DFT results

As2 Bi1 Y3 in P-3m1 (ordered, space group P-3m1, 17% unlike pairs) was studied in HSE06, where its DOS within ~0.4 eV of E_F equals 0.105 states/eV per atom. Co2 Ge1 Sc1 in Fm-3m was studied in r²SCAN, where its net magnetization equals 0.00 Bohr magnetons per atom.